Calculated properties

1. Ir<sub>2</sub>InSi<sub>2</sub> (iridium indium silicide) (No. 139): r2SCAN meta-GGA bulk resistivity times mean free path along the axis where the product is largest 28.4 ×10⁻¹⁶ Ω m²
2. HgBiAs (Cmcm): r2SCAN+rVV10 elastic tensor component C<sub>11</sub> 82.3 GPa, elastic tensor component C<sub>12</sub> 50.5 GPa, elastic tensor component C<sub>13</sub> 8.0 GPa, elastic tensor component C<sub>22</sub> 61.4 GPa, elastic tensor component C<sub>23</sub> 2.5 GPa, elastic tensor component C<sub>33</sub> 126 GPa
3. Bi<sub>2</sub>Sn<sub>2</sub>Se<sub>5</sub> (bismuth tin selenide) (No. 164): r2SCAN with spin–orbit coupling (remark: The undoped crystal's own electrons and holes change the coefficient by 10 μV/K or more up to 10¹⁹ per cm³ at 300 K, up to 10²⁰ at 600 K and up to 10²⁰ at 900 K, and the second set's often at heavier doping and lower temperature too. Those values hang on the gap, and on giving electrons and holes the same relaxation time. r2SCAN usually makes a gap too narrow. HSE06 gives these bands a gap of 0.14 eV) S<sub>a</sub> (undoped, 300 K) 41 μV/K, S<sub>a</sub> (undoped, 600 K) 65 μV/K, S<sub>a</sub> (undoped, 900 K) 46 μV/K, undoped thermopower at 300 K with ∇T along c 213 μV/K, undoped thermopower at 600 K with ∇T along c 260 μV/K, undoped thermopower at 900 K with ∇T along c 247 μV/K
4. SiNF (No. 29): diffusion Monte Carlo on cohesion (with LDA's fixed nodes) cohesive energy E<sub>coh</sub> from diffusion quantum Monte Carlo 5.68 eV per atom